Within PBEsol+DMFT, ScZrRuZn [#216] is found to have an electronic specific-heat coefficient γ of 7.372 mJ/(mol K²).
Within PBEsol+DMFT, Ca2CoNi3 [C2/m] (+2.4% uniaxial strain along [010]) is found to have an electronic specific-heat coefficient γ of 24.534 mJ/(mol K²).
Within r2SCAN, Heusler Cu2TiIn [Fm-3m] is found to have a formation energy relative to the convex hull of 3 meV/atom, a cohesive energy per atom of 3.87 eV per atom, a total density of states (TDOS) at EF of 0.45 per eV per atom, a γ_bare of 4.24 mJ/(mol K²) and a crystallographic density Dx of 8.08 g/cm3.
Within r2SCAN, ZnSnO₂ [#12] is found to have an isochoric heat capacity CV at T = 50 K of 22.0 J/(mol K), an isochoric heat capacity CV at T = 100 K of 43.6 J/(mol K), an isochoric heat capacity CV at T = 200 K of 71.2 J/(mol K), an isochoric heat capacity CV at T = 298 K of 83.6 J/(mol K), an isochoric heat capacity CV at T = 600 K of 95.2 J/(mol K) and an isochoric heat capacity CV at T = 1000 K of 98.0 J/(mol K).
Within r2SCAN, Mn₂Fe [#189] is found to have a formation energy relative to the convex hull of 151 meV/atom, a cohesive energy per atom of 3.56 eV per atom, a total density of states (TDOS) at EF of 0.36 per eV per atom, a γ_bare of 2.55 mJ/(mol K²) and a crystallographic density Dx of 6.59 g/cm3.
Within PBEsol+DMFT, Ti₂MnIn [#123] (under 8 GPa) is found to have an electronic specific-heat coefficient γ of 5.088 mJ/(mol K²).
LuWO₄ [#13] was studied in r2SCAN+U, where its 50 K vibrational entropy equals 9.0 J/(mol K), its 100 K vibrational entropy equals 32.4 J/(mol K), its 200 K vibrational entropy equals 81.6 J/(mol K), its 298 K vibrational entropy equals 122.4 J/(mol K), its 600 K vibrational entropy equals 211.8 J/(mol K) and its 1000 K vibrational entropy equals 285.0 J/(mol K).
Within r2SCAN, Hf₂TiRh₃ [#71] is found to have a formation energy relative to the convex hull of 0.0 meV/atom, a cohesive energy per atom of 6.54 eV per atom, a total density of states (TDOS) at EF of 0.44 per eV per atom, a γ_bare of 6.18 mJ/(mol K²), a crystallographic density Dx of 11.85 g/cm3 and a heat of formation with spin-orbit effects included of -0.920 eV per atom.